crystal	symmetry	case	method	remark	ΔE_f [eV]
Zr2GaSb3	P-4m2	neutral antisite zirconium on the antimony sublattice (9-fold site), 24-atom supercell, referenced to the pure elements	PBEsol	-	2.63
Ba4Ir6O19	I23	neutral Ba vacancy, Ba-rich	r²SCAN	-	8.61
Hf3Ta4NbC8	Cm	neutral antisite niobium on the hafnium sublattice (site 2 of 3), 48-atom supercell, referenced to the pure elements	PBEsol	-	0.83
Zr4Ru7Ge6	Im-3m	neutral Ru-on-Ge antisite, 34-atom cell, from the pure elements	PBEsol	-	1.78
Mg3WPt12	P4/mmm	neutral Pt vacancy (site 5 of 5), 32-atom cell, from the pure elements	r²SCAN+SOC	-	1.59
ScVCr2O6	R3	neutral Sc vacancy, 40-atom cell, from the pure elements	r²SCAN+rVV10	doubtful: it includes the strain energy of another functional's geometry	6.20
LaTi2Ir2	I4/mmm	neutral La vacancy, 25-atom cell, from the pure elements	BEEF-vdW	doubtful: it includes the strain energy of another functional's geometry	3.79
LaHo3S6	P21/m	neutral sulfur-site vacancy, 2e site (0.48, 0.25, 0.11), under S-rich conditions	r²SCAN	-	3.25
Na2PbGeSe4	Cm	neutral sodium-site vacancy, 32-atom supercell, referenced to the pure elements	PBEsol+D3(BJ)	doubtful: it includes the strain energy of another functional's geometry	2.85
Ag8Cu	P-31m	neutral silver-site vacancy (next to 9 Ag and 3 Cu), in the copper-rich limit, using a cell of 27 atoms	r²SCAN	doubtful	0.83
Ca2BiScO6	P21/c	neutral bismuth-site vacancy, bismuth chemical potential at its upper limit	r²SCAN	-	8.87
RhPd4	R-3m	neutral palladium-site vacancy (next to 12 Pd), in the palladium-rich limit, using a cell of 35 atoms	HSE06	doubtful: it includes the strain energy of another functional's geometry	1.32
Ag7Sn	Fm-3m	neutral native silver interstitial, in the tin-rich limit, using a cell of 32 atoms	r²SCAN	-	2.91
InAlI4	P21/m	neutral In interstitial, 24-atom cell, from the pure elements	LAK	doubtful: it includes the strain energy of another functional's geometry	1.70
PbGe2Br6	R-3m	neutral Ge vacancy, 36-atom cell, from the pure elements	r²SCAN+rVV10	doubtful: the cells may differ in a second way, such as a distortion that only some of them made, so their differences needn't come from the stated change	2.07
niggliite (PtSn)	-	neutral platinum-site vacancy, platinum chemical potential at its upper limit	r²SCAN	-	1.46
In3Ga2AlP6	Pm	neutral phosphorus-site vacancy (site 1 of 6), 24-atom supercell, referenced to the pure elements	LDA	doubtful: it includes the strain energy of another functional's geometry	2.84
ordered ZnGe0.5Si0.5P2	I-4	neutral zinc-site vacancy, lattice site 2a (0 0 0), μ_Zn at the Zn-rich limit	r²SCAN	-	3.42
ordered Mg0.5Cd0.5GeAs2	I-4	neutral cadmium-site vacancy, cadmium chemical potential at its upper limit	r²SCAN+rVV10	-	2.32
BaCu2O2	I41/amd	neutral copper-site vacancy, copper chemical potential at its upper limit	r²SCAN	-	1.10
CaCu4Si3	P4/mmm	neutral copper-site vacancy, 32-atom supercell, referenced to the pure elements	optB88-vdW	doubtful: it includes the strain energy of another functional's geometry	1.08
ZrCo4Au	F-43m	neutral antisite cobalt on the gold sublattice, 24-atom supercell, referenced to the pure elements	WC	doubtful: it includes the strain energy of another functional's geometry	0.86
Cd2HgZn2Te5	Cm	neutral Zn vacancy (site 1 of 2), 30-atom cell, from the pure elements	optB86b-vdW	doubtful: it includes the strain energy of another functional's geometry	1.94
Ca2AuZn4Si3	P-4m2	neutral gold-site vacancy, gold chemical potential at its upper limit	r²SCAN	-	1.18